[DFT (r2SCAN)] SrAl2Si2O8 [C2/c], at 300 K: ω at 50% κ_ph accumulation = 98 cm-1, ω at 90% κ_ph accumulation = 520 cm-1